Q: What does DFT-r2SCAN give for tetragonal Au2CaAs2 (I4/mmm)?
A: The unit cell volume (Z = 2) is 211.6 Å³.

Task: estimate the DFT-r2SCAN result for CoNbGe2 (P4/nmm).
Answer: volume of the conventional unit cell (Z = 2) 117.5 Å³ and volume per atom 14.69 Å³

Task: estimate the r2SCAN+rVV10 result for trigonal La3H7 (P-3m1).
Answer: unit-cell volume 132.9 Å³ and number of formula units Z 1

Q: What does r2SCAN+D3(BJ) give for trigonal Sn3S5Te (P31m)?
A: The volume of the conventional unit cell is 223.9 Å³ and the number of atoms in the cell is 9.

Task: estimate the DFT-PBEsol result for tetragonal Co4MoNb5 (P4/mmm).
Answer: cell volume V 142.4 Å³ and number of formula units Z 1

Q: What does MACE-MPA-0 (machine-learned potential) give for La2YLuO6 (Pm)?
A: The unit cell volume (10 atoms) is 150.7 Å³ and the volume per atom is 15.07 Å³.

Task: estimate the DFT-r2SCAN result for tetragonal In2Pd2Ni4N (I4/mmm).
Answer: volume of the unit cell (18 atoms) 233.8 Å³ and volume per atom 12.99 Å³

Task: estimate the DFT-PBEsol result for monoclinic Mg4PbTe2Se3 (Cm).
Answer: conventional cell volume 611.3 Å³ and number of formula units Z 2

Task: estimate the r2SCAN+rVV10 result for rhombohedral LaBr (R-3m).
Answer: unit-cell volume (hexagonal axes) 169.4 Å³ and number of atoms in the cell 6

Q: What does PBE+D3(BJ) give for monoclinic GaInSe2 (Pm)?
A: The unit-cell volume is 431.0 Å³, the number of formula units Z is 4 and the volume per atom is 26.93 Å³.

Task: estimate the DFT-PBEsol result for rock salt PbSe (Fm-3m).
Answer: volume of the conventional unit cell 227.2 Å³ and number of formula units Z 4

Task: estimate the rVV10 result for triclinic PdSe2Br6 (P-1).
Answer: volume of the conventional unit cell 275.0 Å³ and number of formula units Z 1

Q: What does DFT-r2SCAN give for monoclinic Ni5V (C2/m)?
A: The conventional cell volume is 128.7 Å³, the number of formula units Z is 2 and the volume per atom is 10.72 Å³.

Q: What does optB86b-vdW give for orthorhombic ZnErCsTe3 (Cmcm)?
A: The unit-cell volume (Z = 4) is 838.1 Å³.

Task: estimate the MACE-MPA-0 (machine-learned potential) result for monoclinic CoBa2B2O6 (C2/m) (remark: not the ground state).
Answer: volume of the conventional unit cell (Z = 2) 302.2 Å³

Q: What does AM05 give for rhombohedral InB4AsSb4 (R3m)?
A: The unit cell volume (hexagonal axes, 30 atoms) is 607.4 Å³.